DFT results

With r2SCAN+D3(BJ), we obtain for Ag2BiGaSe4 (I-4) an average ε_∞ of 8.415 and a direction-averaged n(0) of 2.901. With DFT (r2SCAN), we obtain for tetragonal HfBaN2 (I-42d, No. 122) a calculated V(∂E_g^dir/∂V) of -4.80 eV and a bulk modulus B of 82.3 GPa. With DFT-LDA, we obtain for rhombohedral RbN3 (R-3m, No. 166) (remark: doubtful) a harmonic average of the effective mass of holes over crystal directions of 1.862 m_0. As measured, NiO2H2 (P-3m1) has a refractive index of 1.76 (theophrastite, at 589 nm, along c, approximate). With r2SCAN+U+rVV10 and HSE06, we obtain for beta-NiO2H2 a high-frequency dielectric constant ε_∞ of 3.16, an ionic dielectric constant of 2.75, a real part of the refractive index of 1.78, a refractive index anisotropy (Δn) of 0.044, a normal-incidence reflectance below the band gap of 0.079 and an α_e of 3.78 Å³ per formula unit. With DFT (r2SCAN), we obtain for tetragonal TlPd6Pa (P4/mmm, No. 123) an absorption cross section per unit volume of a small sphere in water from 400 to 700 nm of 11 μm²/μm³ and an absorption cross section per unit volume of a small sphere in water from 700 to 1350 nm of 2.9 μm²/μm³. With HSE06 + spin-orbit coupling, we obtain for electrons in monoclinic CuBi3S5 (C2/m, No. 12) a 900 K Seebeck coefficient when doped to 1e+18 carriers per cubic centimeter of -59 uV/K, a 900 K Seebeck coefficient when doped to 1e+19 carriers per cubic centimeter of -171 uV/K, a 900 K Seebeck coefficient when doped to 1e+20 carriers per cubic centimeter of -162 uV/K and a 900 K Seebeck coefficient when doped to 1e+21 carriers per cubic centimeter of -51 uV/K. With DFT (r2SCAN), we obtain for tetragonal Ni12FeSi3 (P4/mmm, No. 123) a formation energy of -0.35 eV per atom. With DFT (r2SCAN), we obtain for Nb2AlC MAX phase (P63/mmc) an atomic volume of 14.5 Å^3/atom.